Pu₃SeBr₇ (No. 156) by r2SCAN+rVV10 shifted to the HSE06 gap -> long-wavelength index of refraction 1.92, electronic dielectric constant 3.70, n(589 nm) 1.99, double refraction at long wavelengths 0.142, Δn at 589 nm 0.183, Abbe number V_d 16